Task: estimate the r2SCAN meta-GGA result for cuprostibite (Cu$_{2}$Sb).
Answer: conventional cell volume (6 atoms) 96.88 Å³

Task: estimate the DFT (PBEsol) result for Al$_{4}$B$_{2}$P$_{5}$Sb in P3m1.
Answer: cell volume 221.4 Å³ and number of atoms in the cell 12

Q: What does r2SCAN+rVV10 give for Rb$_{2}$SnCl$_{6}$ in Fm-3m?
A: The unit-cell volume is 1005 Å³ and the number of formula units Z is 4.

Q: What does HSE06 hybrid DFT give for K$_{2}$InScI$_{6}$ in R3?
A: The unit cell volume (hexagonal axes, Z = 3) is 1372 Å³ and the volume per atom is 45.72 Å³.

Task: estimate the r2SCAN meta-GGA result for L12 Fe$_{3}$Ga.
Answer: unit cell volume (4 atoms) 48.28 Å³ and volume per atom 12.07 Å³

Q: What does PBEsol+D3(BJ) give for InAl$_{2}$NP$_{2}$ in P3m1?
A: The volume of the conventional unit cell is 107.8 Å³, the number of formula units Z is 1 and the volume per atom is 17.96 Å³.

Task: estimate the EAM (force field) result for Mg$_{2}$ZrCu in P4/mmm.
Answer: volume of the unit cell 76.76 Å³, number of atoms in the cell 4 and volume per atom 19.19 Å³

Task: estimate the SevenNet-0 (machine-learned potential) result for Sc$_{6}$SiGeC$_{2}$ in Fm-3m.
Answer: unit cell volume 686.2 Å³ and number of formula units Z 4